ScCuZnAl in F-43m was studied in HSE06 (remark: without LO-TO splitting), where its highest zone-center phonon frequency equals 266 cm⁻¹.

tetragonal AlPt2TiCa in I-4m2, no. 119 was studied in PET-MAD-S 1.6 (machine-learned potential) (remark: without LO-TO splitting), where its highest zone-center phonon frequency equals 326 cm⁻¹.

cubic WNb3 in Fm-3m, no. 225 was studied in LDA (remark: without LO-TO splitting), where its highest zone-center phonon frequency equals 242 cm⁻¹.

Within EAM (force field), orthorhombic PtTa in Cmcm, no. 63 ((010) plane strained biaxially by -1.5%) (remark: without LO-TO splitting) is found to have a highest zone-center phonon frequency of 146 cm⁻¹.

CdCl2-type magnesium chloride (+5.4% shear deformation between [1-100] and [11-20]) was studied in HSE06+D3 (remark: without LO-TO splitting), where its highest zone-center phonon frequency equals 357 cm⁻¹.

Within PBEsol, tetragonal Ga6ZnCa in P4/mmm, no. 123 (remark: without LO-TO splitting) is found to have a highest zone-center phonon frequency of 210 cm⁻¹.

orthorhombic Nb5TaAs2P4 in Imm2, no. 44 (ε_biax = -3% in the (001) plane, all other strains zero) was studied in PBEsol (remark: without LO-TO splitting), where its highest zone-center phonon frequency equals 418 cm⁻¹.

Within r²SCAN, hexagonal AlZnGd3S7 in P6_3, no. 173 (remark: without LO-TO splitting) is found to have a highest zone-center phonon frequency of 466 cm⁻¹.